crystal  symmetry  system  method  mean phonon Γ/ω at 300 K (r2SCAN BTE, atomic mass of one species altered) [%]  four-phonon scattering fraction for heat-carrying modes at 300 K from the Boltzmann transport equation with r2SCAN and an altered atomic mass for one element [%]  Λ$_{50}$ at 300 K (phonon BTE, r2SCAN, mass of one element changed) [nm]
ordered Hf$_{0.875}$Ti$_{0.125}$O$_{2}$  P$\bar{1}$  temperature: 300, mass of: Ti, mass: 91.2  Boltzmann equation in r²SCAN, with Ti's mass set to 91.2  1.80  5.5  37.7